We ran r2SCAN with HSE06 band edges on F on O's site in Ba3(BO3)P (space group P63/mmc) and found that its transition level ε(+/−) measured from the VBM is 1.92 eV and its transition level ε(+/−) measured down from the CBM is 0.35 eV.